Computed values

We ran vdW-DF-cx on Li2GeO3 [Cmc21] and found that its unit cell volume (Z = 4) is 259.0 Å³ and its volume per atom is 10.79 Å³.

When Ta4Fe3CoSi4 [Pm] is calculated with r2SCAN+rVV10, the volume of the unit cell (Z = 1) is 160.2 Å³.

We ran r2SCAN-L on monoclinic V₄C₃ [C2/m, no. 12] and found that its unit cell volume (14 atoms) is 140.0 Å³.

When tetragonal K₂OsO₂Cl₄ [I4/mmm, no. 139] is calculated with MACE-MPA-0+D3(BJ) (machine-learned potential), the unit cell volume (18 atoms) is 450.6 Å³.